Calculated properties

formula & space group & method & remark & result \\
\hline
V3Mo5 & P4/mmm & DFT-LDA & - & unit-cell volume (8 atoms) 113.3 Å³ \\
Ta3NbPd8 & C2/m & PET-OMat-S (machine-learned potential) & - & volume of the unit cell 382.1 Å³; number of atoms in the cell 24; volume per atom 15.92 Å³ \\
θ-Al2Cu & - & PET-OMAD-S (machine-learned potential) & - & unit cell volume (Z = 4) 173.5 Å³; volume per atom 14.46 Å³ \\
vanadium iridium germanide (VIrGe) & P-42m, tetragonal & HSE & - & volume of the unit cell 195.7 Å³; number of formula units Z 4; volume per atom 16.31 Å³ \\
lithium copper vanadate & Imma, orthorhombic & DFT-LDA & doubtful: the cell isn't fully relaxed & cell volume (Z = 4) 265.1 Å³ \\
In6PAs2Sb3 & Cm, monoclinic & GGA-PBEsol & - & unit cell volume 739.3 Å³; number of formula units Z 2; volume per atom 30.80 Å³ \\
MnSeO4 & Ama2 & rev-vdW-DF2 & - & conventional cell volume 312.4 Å³; number of formula units Z 4 \\
ordered Na0.5Li0.5Se & P-6m2, hexagonal & PET-OMat-S (machine-learned potential) & - & cell volume V 368.4 Å³; number of atoms in the cell 16 \\
CoNiPAs & Pmm2, orthorhombic & r²SCAN & - & cell volume (8 atoms) 103.1 Å³ \\
hafnium zirconium titanium nitride (HfZr2TiN2) & Amm2, orthorhombic & GGA-PBEsol & - & volume of the conventional unit cell 175.7 Å³; number of formula units Z 2 \\
Ti4AuAsP2 & P-6m2, hexagonal & GGA-PBEsol & - & cell volume V 129.3 Å³; number of atoms in the cell 8 \\
Cd4S3Te & Cm & GGA-PBEsol & - & unit-cell volume 429.7 Å³; number of formula units Z 2 \\
ordered ZnS0.8Se0.2 & R3m, rhombohedral & Stillinger-Weber (force field) & - & volume of the conventional unit cell (hexagonal axes) 613.0 Å³; number of atoms in the cell 30 \\
barium cadmium bismuth arsenide (Ba2CdBiAs) & Cmc21, orthorhombic & DFT-LDA & - & conventional cell volume 675.4 Å³; number of formula units Z 4 \\
TiHf intermetallic & P4/mmm, tetragonal & r²SCAN & - & volume of the conventional unit cell 39.31 Å³; number of formula units Z 1 \\
Ba2PdCu & R3m & optPBE-vdW & - & cell volume (hexagonal axes, 12 atoms) 443.6 Å³ \\